Calculated properties

Calculations on alpha-quartz-type gallium orthoarsenate with r2SCAN+rVV10, averaged at 300 K yield an average effective mass of holes of 12.68 m_e.

Calculations on orthorhombic CsIn₃O₅ (Pnma) with r2SCAN, averaged at 300 K, over all directions yield an average effective mass of holes of 8.99 m_e.